Simulation summary

PET-MAD-S 1.6 (machine-learned potential) gives rhombohedral SrBaF₂Br₂ (space group #166) a conventional cell volume (hexagonal axes, 18 atoms) of 515.2 Å³.
HSEsol gives NiSn7Ge16O48 (space group C2) a conventional cell volume of 1846 Å³, a number of formula units Z of 2 and a volume per atom of 12.82 Å³.